{"formula": "FeTa2Te6", "sg": "P21/m, no. 11", "xc": "r2SCAN+rVV10", "magnetic moment [μB/formula unit]": 0.00}
{"formula": "Mg2Au3SbO6", "sg": "C2/m, no. 12", "xc": "HSE", "total magnetic moment [μB per formula unit]": 0.00}
{"formula": "TlAlCl6", "sg": "P21212, no. 18", "xc": "r2SCAN+rVV10", "total spin moment [μB per formula unit]": 0.00}
{"formula": "L10 NiFe", "sg": "P4/mmm, no. 123", "xc": "r²SCAN", "net moment per formula unit [μB]": 3.49}